First-principles data

Q: What does r2SCAN give for K₃Li₂PtF₉ [P-3m1]?
A: The cohesive energy including spin-orbit coupling is 3.90 eV atom⁻¹.

Task: estimate the r2SCAN result for MgZn₄S₅ (120) [I-4].
Answer: surface ionization potential 6.4 eV

Task: estimate the r2SCAN+rVV10 result for UI2Br4 [P-1].
Answer: ΔE_f -1.1 eV atom⁻¹

Q: What does r2SCAN+rVV10 give for NaBa₂O [Cmme]?
A: The stiffness matrix element C44 is 6.4 GPa, the stiffness matrix element C55 is 2.4 GPa and the stiffness matrix element C66 is 6.7 GPa.

Task: estimate the HSE06 result for NiTa2Br12 [P-1].
Answer: maximum site-projected spin moment 1.642 μ_B

Q: What does r2SCAN+rVV10 give for Y₈CoRhPd₆Sb₈ [F-43m]?
A: The magnetization M is 0.1 μB/atom.

Q: What does r2SCAN give for the 119Sn Mössbauer spectrum of MnCu4Sn [F-43m]?
A: The Sn isomer shift relative to CaSnO₃ or SnO₂ is 1.50 mm/s, the nuclear quadrupole splitting of Sn is -0.02 mm/s, the electric field gradient V_zz at Sn is 0.21 ×10²¹ V/m² and the η_Q(Sn) is 0.00.

Q: What does r2SCAN give for Ti3Bi [Cmcm] (no spin)?
A: The density is 7.91 g/cc, the cohesive energy is 4.23 eV atom⁻¹ and the N(E_F) is 1.134 per eV per atom.

Q: What does HSE12 give for a bismuth substitutional on sulfur (BiS) in a sheet of SnSSe (1 out of 12)?
A: The calculated largest gap near E_F is 1.137 eV, the calculated energy separation between the highest filled and lowest empty states is 1.137 eV, the M_tot per cell is 1 μ_B and the maximum site-projected spin moment is 0.367 μ_B.

Q: What does r2SCAN give for t-HfO₂?
A: The stiffness matrix element C11 is 395 GPa, the stiffness matrix element C12 is 246 GPa, the stiffness matrix element C13 is 70.5 GPa, the stiffness matrix element C33 is 315 GPa, the stiffness matrix element C44 is 17.5 GPa and the stiffness matrix element C66 is 184 GPa.

Task: estimate the r2SCAN result for Cu2PtGa [P4/mmm].
Answer: stiffness matrix element C11 228 GPa, stiffness matrix element C12 177 GPa, stiffness matrix element C13 148 GPa, stiffness matrix element C33 217 GPa, stiffness matrix element C44 63.7 GPa and stiffness matrix element C66 78.2 GPa

Task: estimate the rSCAN result for IrRhCdIn [F-43m].
Answer: volume per atom 16 Å³/atom

Task: estimate the HSE06 result for a phosphorus self-interstitial (Pᵢ) in MgSnP₂ [I-42d] (remark: further charges may be stable).
Answer: transition level ε(1+/3+) measured from the VBM 0.25 eV, transition level ε(1+/3+) measured down from the CBM 1.84 eV, transition level ε(0/1+) measured from the VBM 0.88 eV, transition level ε(0/1+) measured down from the CBM 1.22 eV, transition level ε(1-/0) measured from the VBM 1.34 eV and transition level ε(1-/0) measured down from the CBM 0.75 eV

Q: What does r2SCAN+rVV10 give for a η′-Cu₆Sn₅ (100)/cubic Sc₄C₃ (110) junction (remark: this method failed a lab check: work of separation)?
A: The work of separation is 2.56 J m-2.

Q: What does r2SCAN give for Ca2Ag4Zn3Al [P-4m2]?
A: The ε″ (interband, 0.5 eV) is 108, the ε″ (interband, 0.75 eV) is 55, the ε″ (interband, 1 eV) is 34, the ε″ (interband, 1.25 eV) is 27, the ε″ (interband, 1.5 eV) is 17 and the ε″ (interband, 2 eV) is 7.5.

Q: What does r2SCAN give for VCrNiIr [Pmmm]?
A: The unscreened Drude plasma energy is 5.35 eV, the minimum unscreened plasma energy over polarizations is 4.89 eV, the lowest plasmon frequency is 12.32 eV, the absorptance averaged over the solar spectrum in the opaque limit is 35 %, the visible light transmittance of a 10 nm film is 9 % and the spectral extent of optical hyperbolicity is 0.00 eV.

Q: What does vdW-DF-cx give for a cobalt substitutional on nickel (CoNi) (site 1 of 2) in HfMoNi₆ [P-6m2] (1 out of 18)?
A: The average DOS within approximately ±0.4 eV of the Fermi level is 0.748 states/eV per atom.

Task: estimate the r2SCAN result for Hf5FeRh4 [P4/mmm].
Answer: stiffness matrix element C11 214 GPa, stiffness matrix element C12 174 GPa, stiffness matrix element C13 137 GPa, stiffness matrix element C33 265 GPa, stiffness matrix element C44 56.0 GPa and stiffness matrix element C66 60.6 GPa

Q: What does r2SCAN with HSE06 band edges give for a silver vacancy (VAg) in AgCuIn₂S₄ [I-42m] (Δμ at the growth limit of lowest defect ΔH_f)?
A: The midgap formation energy is 0.45 eV.

Task: estimate the r2SCAN result for Nb₃W₂B₆ [Cmmm].
Answer: B_0 312 GPa

Task: estimate the r2SCAN result for Y4Ga3Al [Pmm2].
Answer: density of states at the Fermi energy 0.56 per eV per atom

Task: estimate the diffusion Monte Carlo on cohesion (with LDA's fixed nodes, against r2SCAN) result for BaI2·2H2O [C2/c].
Answer: DMC correction to E_coh 0.04 eV atom⁻¹

Task: estimate the optPBE-vdW result for TiFeNiSi₂ [I-4m2].
Answer: single-crystal elastic constant C33 305.4 GPa, single-crystal elastic constant C44 70.71 GPa, Hill-averaged Poisson ratio 0.299, polycrystalline longitudinal elastic wave velocity v_l 7.030 km/s, transverse acoustic velocity v_T in polycrystalline form 3.762 km/s and Θ_D (elastic) 529.6 K

Q: What does vdW-DF3-opt2 give for alpha-CdSO4 [Pmn21]?
A: The ΔE_f is -1.5 eV atom⁻¹.
In experiments on CdSO4 (Pmn21), the formation enthalpy is -926.17 kJ/mol (298 K).

Task: estimate the a dielectric-dependent hybrid + spin-orbit coupling result for β-In₀.₅Al₀.₅GaO₃/β-Al₁.₂₅In₀.₅Ga₀.₂₅O₃ (substrate: β-Ga₂O₃(001)).
Answer: conduction-band edge of β-Al1.25In0.5Ga0.25O3 above that of β-In0.5Al0.5GaO3 0.439 eV, calculated E_g(β-In0.5Al0.5GaO3) 4.815 eV and calculated E_g(β-Al₁.₂₅In₀.₅Ga₀.₂₅O₃) 5.597 eV

Task: estimate the r2SCAN result for Ba2Ru3B5 [C2].
Answer: stiffness matrix element C44 111 GPa, stiffness matrix element C55 28.2 GPa, stiffness matrix element C66 44.1 GPa, stiffness matrix element C15 -1.0 GPa, stiffness matrix element C25 -1.6 GPa and stiffness matrix element C35 0.3 GPa

Q: What does r2SCAN + spin-orbit coupling give for FeAu₅ [C2/m]?
A: The anisotropy constant K is 0.45 MJ/m³ and the anisotropy energy E_ani is 0.28 meV per magnetic atom.

Q: What does r2SCAN+rVV10 give for K₃CeAc₂S₆ [C2/m]?
A: The size of the spin moment per cerium atom with spin-orbit interaction included is 0.99 μ_B and the net spin magnetic moment including spin–orbit interaction is 0.99 μB per formula unit.

Q: What does r2SCAN give for LiCa₂AtO₆ [R-3]?
A: The CBM effective mass is 0.99 mₑ.

Q: What does r2SCAN+rVV10 and r2SCAN give for KHo2CuSe4 [Cmcm]?
A: The Fröhlich α (electrons) is 1.99, the electron-polaron binding energy E_b is 43 meV, the electron polaron effective mass is 1.0 mₑ, the α_h is 1.83, the polaron binding energy for holes is 40 meV and the hole-polaron mass m_pol is 0.87 mₑ.

Q: What does HSE06 give for K₃TmF₆ [P2₁/c] (remark: 4f levels left out)?
A: The calculated minimum direct band gap is 8.86 eV.

Q: What does r2SCAN give for inverse Heusler Fe₂NiSi (110) (outermost layer Fe₂NiSi, subsurface Fe₂NiSi)?
A: The atom-projected moment m of the Ni atoms closest to the surface is 0.45 μ_B.